Calculated properties

WVS2Se2 [P-6m2, hexagonal] by rev-vdW-DF2 → unit cell volume 113.6 Å³, number of formula units Z 1
Ge2O3 [R-3, rhombohedral] by r2SCAN+rVV10 → unit cell volume (hexagonal axes) 396.6 Å³, number of formula units Z 6
Pb2Cu3InO7 [Pmmm] by r²SCAN → unit cell volume 162.1 Å³, number of formula units Z 1
LaNiSb2 [P4/nmm, tetragonal] by rMS-RPBEl → unit cell volume 194.1 Å³, number of atoms in the cell 8
Be2SeS [P-4m2, tetragonal] by GGA-PBE → unit cell volume 63.51 Å³, number of formula units Z 1, volume per atom 15.88 Å³
zinc-blende CdS [F-43m] by PET-OMat-S (machine-learned potential) → unit cell volume 209.2 Å³, number of formula units Z 4
L21 NdCu2In by GGA-PBEsol → unit cell volume (16 atoms) 294.1 Å³, volume per atom 18.38 Å³
Co3Bi [Pmna, orthorhombic] by r2SCAN+rVV10 → unit cell volume 818.4 Å³, number of formula units Z 12